DFT results

Within r2SCAN meta-GGA, a dilute Cu impurity in D03 TaW3 is found to have a dissolution energy of copper of 1.69 eV, a Cu dissolution enthalpy under solute-saturated conditions of 1.69 eV, a relaxation volume of the Cu solute of -2.4 Å³ and an excess of the dissolution enthalpy at saturation over its element-referenced value of 0.00 eV.